We ran r2SCAN meta-GGA on LaPt$_{2}$Al$_{5}$ (Immm, #71) and found that its spectral reflectance R(λ) at 450 nm is 56 %, its spectral reflectance R(λ) at 550 nm is 57 %, its spectral reflectance R(λ) at 633 nm is 54 % and its spectral reflectance R(λ) at 650 nm is 53 %.
When a S$_{\mathrm{F}}$ center in Na$_{5}$Nd$_{4}$Si$_{4}$O$_{16}$F (I$\bar{4}$, #82) is calculated with r2SCAN with HSE06 band edges (remark: further charges may be stable), the zero-phonon line energy E$_{ZPL}$ for capture of an electron by the defect with charge 0 is 4.06 eV, the reorganisation energy λ for electron capture by a centre of charge 0 is 1.49 eV, the average vibrational quantum for electron capture by a centre of charge 0 is 51 meV, the S (Huang–Rhys, lower bound) for e⁻ capture at q = 0 is 29.4 and the peak emission energy E$_{em}$ for electron capture at charge 0 (if radiative) is 2.57 eV.
We ran r2SCAN meta-GGA on Ba$_{2}$ZnSe$_{2}$F$_{2}$ (P$\bar{4}$m2, #115) and found that its maximum longitudinal piezoelectric coefficient e$_{33}$* is 0.01 C/m², its maximum longitudinal piezoelectric strain coefficient is 0.1 pC/N, its highest shear-mode piezoelectric charge coefficient is 1.0 pC/N, its magnitude of d$_{h}$ is 0.0 pC/N, its maximum longitudinal g coefficient is 0.7 mV m/N and its largest squared thickness coupling factor is 0.0 %.
We ran r2SCAN meta-GGA on Cu$_{2}$HgSiSe$_{3}$S (Cm, #8) and found that its per-atom electron population of the occupied Cu(3d) states is 9.8, its VBM-referenced center of mass of the occupied Cu 3d partial DOS is -1.77 eV, its per-atom electron population of the occupied Hg(5d) states is 10, its VBM-referenced center of mass of the occupied Hg 5d partial DOS is -7.27 eV, its per-atom electron population of the occupied Si(3p) states is 2.2 and its per-atom electron population of the occupied Se(4p) states is 4.7.
When orthorhombic chromium monoboride(111) surface (terminated by B over Cr) is calculated with r2SCAN meta-GGA, the directionally averaged tensile surface stress is 2.9 N/m.
When CaOsBr$_{6}$ (C2/m, #12) is calculated with r2SCAN+rVV10, the magnetization M is 0.00 Bohr magnetons per atom.
We ran DFT-LDA on CoPd (R$\bar{3}$m, #166) and found that its magnetization M is 1.01 Bohr magnetons per atom. In the lab, CoPd (phase not stated) shows a saturation moment per atom of 1.16 μB.
We ran HSE06 hybrid DFT on ditantalum pentoxide (Ta$_{2}$O$_{5}$) (Cmmm, #65) and found that its calculated largest energy gap near the Fermi level is 3.675 eV and its calculated HOMO-LUMO energy gap ΔE$_{HL}$ is 3.675 eV. Measurements on Ta2O5 (phase not stated) find a band gap of 3.9 eV.
When Ag2SiS3 (Cc) (-1% uniaxial strain along [010]) is calculated with MS0, the volume per atom is 21.2 Å³ per atom.
When ordered ZrI$_{1.5}$Br$_{1.5}$ (P$\bar{6}$2m, #189) is calculated with r2SCAN+rVV10, the electric field gradient (EFG) V$_{zz}$ at zirconium nuclei is -12.0 ×10²¹ V/m², the Zr-site field-gradient asymmetry parameter is 0.00, the modulus of the zirconium nuclear quadrupole coupling e²Qq/h is 51.2 MHz, the highest NQR transition frequency for Zr is 15.4 MHz, the electric field gradient (EFG) V$_{zz}$ at iodine nuclei is -17.7 ×10²¹ V/m² and the I-site field-gradient asymmetry parameter is 0.69.
We ran HSE06 hybrid DFT on a C$_{\mathrm{O}}$-Ge$_{\mathrm{Ga}}$ pair in β-gallium sesquioxide (C2/m, #12) (remark: C_O–Ge_Ga(+5) may not be converged; the host may rearrange around C_O–Ge_Ga(+5)) and found that its net spin moment at charge +5 is 0 μ_B.
When Pt$_{2}$NiAl$_{4}$ (R$\bar{3}$m, #166) is calculated with HSE06 hybrid DFT, the average DOS within approximately ±0.2 eV of the Fermi level is 0.313 states/eV per atom.
When C5A3 (C5A3) is calculated with r2SCAN meta-GGA, the r.m.s. amplitude of vibration of oxygen parallel to the a axis at 298 K is 0.090 angstrom, the rms displacement u$_{rms}$ of O along [010] at T = 298 K is 0.092 angstrom and the square root of the c-axis mean-square displacement (MSD) of O at 298 K is 0.080 angstrom.
We ran r2SCAN+U on Cs$_{4}$NpF$_{10}$ (I4/m, #87) and found that its magnetization M is 0.07 Bohr magnetons per atom.
We ran r2SCAN meta-GGA on Sr$_{4}$Au$_{3}$Zn (Pmm2, #25) and found that its E$_{f}$ is -0.67 eV atom⁻¹.
When a neutral La vacancy in La5Sn2Ge (Pbam) (site 2a at 0 0 0, La-rich) is calculated with r2SCAN meta-GGA, the formation energy before relaxation is 1.88 eV.